| formula | space group | theory | result |
|---|---|---|---|
| palladium tin sulfide Pd7SnS | #38 | GGA-PBEsol | unit cell volume 274.3 Å³; number of atoms in the cell 18; volume per atom 15.24 Å³ |
| Hg4STe2Se | #25 | r²SCAN | unit-cell volume 253.0 Å³; number of atoms in the cell 8 |
| lithium gallium tin sulfide LiGaSnS4 | #82 | r²SCAN+SOC | cell volume V (14 atoms) 328.2 Å³ |
| Ru-Co-Al compound Ru2CoAl3 | #164 | SevenNet-l3i5 (machine-learned potential) | unit cell volume (Z = 1) 77.56 Å³ |
| scandium titanium nitride Sc3TiN4 | #65 | r²SCAN | conventional cell volume (Z = 2) 172.6 Å³ |
| scandium niobium oxide ScNbO3 | #59 | r²SCAN | cell volume V (40 atoms) 455.6 Å³ |
| barium lanthanum vanadium oxide Ba2LaVO6 | #87 | GGA-PBEsol | unit cell volume (Z = 2) 298.9 Å³ |
| gold tin antimonide AuSnSb | #198 | PET-MAD-S 1.6 (machine-learned potential) | cell volume V (12 atoms) 299.2 Å³ |
| Ba2Sn2Sb2P | #12 | r²SCAN+rVV10 | conventional cell volume 460.6 Å³; number of atoms in the cell 14 |
| RbLi2Bi | Fm-3m | r²SCAN | cell volume V (Z = 4) 429.0 Å³ |
| P8Cl | C2/m | r²SCAN+rVV10 | unit cell volume 747.7 Å³; number of formula units Z 4 |
| molybdenum manganese boride MoMn3B4 | #6 | r²SCAN | cell volume V 72.48 Å³; number of atoms in the cell 8 |
| indium gallium cadmium oxide InGaCdO4 | #160 | GGA-PBEsol | unit cell volume (hexagonal axes, Z = 3) 267.2 Å³; volume per atom 12.73 Å³ |
| perovskite RbMnF3 | #221 | revPBE+D3 | unit cell volume 80.40 Å³; number of atoms in the cell 5; volume per atom 16.08 Å³ |
| In4AsPSb2 | I-4 | r²SCAN | cell volume 494.1 Å³; number of atoms in the cell 16 |
| SrBe2N2 | I4/mcm | HSE | conventional cell volume (Z = 4) 235.6 Å³ |